When CsUTeO6 (space group Imma) is calculated with r2SCAN shifted to the HSE06 gap, the onset of direct absorption at 1 per μm is 4.60 eV, the computed onset above band gap is 1.74 eV, the onset of direct absorption at 10 per μm is 5.77 eV, the direct absorption at 589 nm is 0.00 per μm and the efficiency of an ideal solar cell 0.5 μm thick by direct absorption is 0.1 %.

When C14H10MnN6Ni (space group C2/m) is calculated with r2SCAN+rVV10 shifted to the HSE06 gap, the onset of direct absorption at 1 per μm is 3.49 eV, the computed onset above band gap is 0.00 eV, the onset of direct absorption at 10 per μm is 4.45 eV, the direct absorption at 589 nm is 0.00 per μm and the efficiency of an ideal solar cell 0.5 μm thick by direct absorption is 1.3 %.

We ran r2SCAN+U shifted to the HSE06 gap on MgCoGe2O6 (space group P21/c) and found that its onset of direct absorption at 1 per μm is 4.21 eV, its computed onset above band gap is 0.89 eV, its onset of direct absorption at 10 per μm is 5.29 eV, its direct absorption at 589 nm is 0.00 per μm and its efficiency of an ideal solar cell 0.5 μm thick by direct absorption is 0.2 %.

When TlHgBrF2 (space group P21/m) is calculated with r2SCAN+rVV10 shifted to the HSE06 gap, the onset of direct absorption at 1 per μm is 2.84 eV, the computed onset above band gap is 0.27 eV, the onset of direct absorption at 10 per μm is 3.61 eV, the direct absorption at 589 nm is 0.00 per μm and the efficiency of an ideal solar cell 0.5 μm thick by direct absorption is 5.7 %.

We ran r2SCAN+rVV10 shifted to the HSE06 gap on KLiMgCl4 (space group P21/m) and found that its onset of direct absorption at 1 per μm is 6.44 eV, its computed onset above band gap is 0.14 eV, its onset of direct absorption at 10 per μm is 7.33 eV, its direct absorption at 589 nm is 0.00 per μm and its efficiency of an ideal solar cell 0.5 μm thick by direct absorption is 0.0 %.

We ran r2SCAN+U shifted to the HSE06 gap on inverse spinel MgFe2O4 (space group P4122) and found that its onset of direct absorption at 1 per μm is 3.71 eV, its computed onset above band gap is 0.33 eV, its onset of direct absorption at 10 per μm is 3.85 eV, its direct absorption at 589 nm is 0.00 per μm and its efficiency of an ideal solar cell 0.5 μm thick by direct absorption is 0.6 %.

When AcSI (space group R-3m) is calculated with r2SCAN+rVV10 shifted to the HSE06 gap, the onset of direct absorption at 1 per μm is 4.58 eV, the computed onset above band gap is 0.62 eV, the onset of direct absorption at 10 per μm is 4.72 eV, the direct absorption at 589 nm is 0.00 per μm and the efficiency of an ideal solar cell 0.5 μm thick by direct absorption is 0.0 %.

When BaZn(SeO4)2 (space group R-3) is calculated with r2SCAN shifted to the HSE06 gap, the onset of direct absorption at 1 per μm is 5.99 eV, the computed onset above band gap is 0.62 eV, the onset of direct absorption at 10 per μm is 6.40 eV, the direct absorption at 589 nm is 0.00 per μm and the efficiency of an ideal solar cell 0.5 μm thick by direct absorption is 0.0 %.